Simulation summary

r²SCAN predicts that Sc2PdAu in P4/mmm has a reflectance trough wavelength of 470 nm and a reflectance at the dip minimum of 19 %. r²SCAN gives Ba2Pd2Sn in Immm a reflectance trough wavelength of 630 nm and a reflectance at the dip minimum of 45 %.